Task: estimate the MACE-MPA-0 (machine-learned potential) result for SnAsGe₂ in Pmm2, no. 25.
Answer: volume of the conventional unit cell (4 atoms) 86.64 Å³ and volume per atom 21.66 Å³

Task: estimate the r2SCAN result for Zr₂TiO₆ in P-1, no. 2.
Answer: volume of the conventional unit cell (Z = 4) 406.4 Å³

Q: What does PET-MAD-S 1.6 (machine-learned potential) give for CdCl₂ (cadmium dichloride) in Fdd2, no. 43 (remark: doubtful: it relaxed to a cell whose proportions differ from the given one's by over 8%)?
A: The volume of the conventional unit cell (24 atoms) is 703.6 Å³.

Q: What does r2SCAN+rVV10 give for CsRb₂Cl₃ in I4/mmm, no. 139?
A: The volume of the conventional unit cell is 449.0 Å³, the number of atoms in the cell is 12 and the volume per atom is 37.42 Å³.

Task: estimate the r2SCAN result for Ca₆Sn₂O in P-3m1, no. 164.
Answer: volume of the conventional unit cell (9 atoms) 238.2 Å³ and volume per atom 26.47 Å³

Q: What does r2SCAN give for YTiP2 in R-3m?
A: The volume of the conventional unit cell (hexagonal axes, 12 atoms) is 225.4 Å³ and the volume per atom is 18.78 Å³.

Task: estimate the r2SCAN+rVV10 result for HgSn₃SbP in P2₁/m, no. 11.
Answer: volume of the conventional unit cell 324.5 Å³ and number of formula units Z 2

Task: estimate the r2SCAN result for Rb₄PrAc₃O₈ in R-3m, no. 166.
Answer: volume of the conventional unit cell (hexagonal axes) 1002 Å³ and number of formula units Z 3

Task: estimate the SevenNet-0+D3(BJ) (machine-learned potential) result for LaScO3 in P3m1.
Answer: volume of the conventional unit cell 69.06 Å³ and number of formula units Z 1

Task: estimate the r2SCAN result for BaSr₂Be₄Si₄B₄O₂₁ in Pmn2₁, no. 31.
Answer: volume of the conventional unit cell 733.7 Å³ and number of atoms in the cell 72

Q: What does MACE-MPA-0 (machine-learned potential) give for Cu₂ZnSnS₄ (copper zinc tin sulphide) in Pmn2₁, no. 31?
A: The volume of the conventional unit cell (Z = 2) is 326.6 Å³.

Q: What does MACE-MPA-0 (machine-learned potential) give for wurtzite GaSb in P63mc?
A: The volume of the conventional unit cell (4 atoms) is 118.9 Å³.